Task: estimate the r²SCAN+rVV10 result for LiH2Cl (space group Amm2).
Answer: quadrupole coupling size (H) 0.215 MHz, highest NQR line (H) 0.164 MHz, field gradient Vzz (Cl) -3.29 ×10²¹ V/m², field gradient's asymmetry (Cl) 0.15, quadrupole coupling size (Cl) 6.50 MHz and highest NQR line (Cl) 3.26 MHz

Task: estimate the r²SCAN+rVV10 result for Cs2GeI2Br4 (space group I4/mmm).
Answer: quadrupole coupling size (Ge) 8.10 MHz, highest NQR line (Ge) 1.35 MHz, field gradient Vzz (I) 68.0 ×10²¹ V/m², field gradient's asymmetry (I) 0.00, quadrupole coupling size (I) 1132 MHz and highest NQR line (I) 339 MHz

Q: What does r²SCAN+rVV10 give for NbOIBrCl (space group C2)?
A: The quadrupole coupling size (Cl) is 22.2 MHz and the highest NQR line (Cl) is 11.3 MHz.

Q: What does r²SCAN+rVV10 give for MnNbSe4 (space group P2/m)?
A: The quadrupole coupling size (Nb) is 42.8 MHz and the highest NQR line (Nb) is 7.04 MHz.

Q: What does r²SCAN+rVV10 give for Ca2CuZn (space group R3m)?
A: The quadrupole coupling size (Zn) is 17.2 MHz and the highest NQR line (Zn) is 5.16 MHz.

Task: estimate the r2SCAN result for NaIF6 (space group R-3).
Answer: quadrupole coupling size (I) 12.2 MHz, highest NQR line (I) 3.65 MHz, field gradient Vzz (F) 13.5 ×10²¹ V/m² and field gradient's asymmetry (F) 0.05

Task: estimate the r2SCAN result for BaMgPd2 (space group Pmmn).
Answer: quadrupole coupling size (Mg) 9.56 MHz, highest NQR line (Mg) 2.84 MHz, field gradient Vzz (Pd) 6.49 ×10²¹ V/m², field gradient's asymmetry (Pd) 0.24, quadrupole coupling size (Pd) 104 MHz and highest NQR line (Pd) 30.7 MHz

Task: estimate the r2SCAN result for C14 Laves phase Mo2Ni3Si.
Answer: quadrupole coupling size (Ni) 5.41 MHz, highest NQR line (Ni) 2.87 MHz, field gradient Vzz (Si) -1.65 ×10²¹ V/m² and field gradient's asymmetry (Si) 0.00